Simulation summary

Compound	Space group	Theory	Volume [Å³/atom]
orthorhombic Si2Se	Cmcm	rVV10	23.4
Sr2AgZnN	P21/m	r2SCAN	24.0